Calculated properties

compound; symmetry; method; remark; magnetic moment [μB/formula unit]
Cu₃MnTe₄; P4̄3m, no. 215; r²SCAN; other calculations of this phase find no net moment; 2.86
GaMnInH₆; P312, no. 149; HSE06; another spin order may be lower; 1.00
Hg₇Pm; Fm3̄m, no. 225; r²SCAN; 4f moments left out; 0.00
La3Al2I2; C2/m; PBE; -; 0.46
Ir₂LaSi₂; P4/nmm, no. 129; r²SCAN; -; 0.00
LuO(SH); P4/nmm; r2SCAN+rVV10; -; 0.00
KInSn2Se6; P1; r2SCAN+rVV10; -; 0.00
Be₂CdMg₂Te₅; C2, no. 5; r2SCAN+rVV10; -; 0.00